Q: What does r²SCAN+rVV10 give for Ba₁₀Bi₃Sb₃ in P6̄2m, no. 189?
A: The electron population outside the atomic regions per formula unit is 0.59.

Q: What does DFT-r2SCAN give for BaLa₂MgRu in P4/mmm, no. 123?
A: The electron population outside the atomic regions per formula unit is 0.05.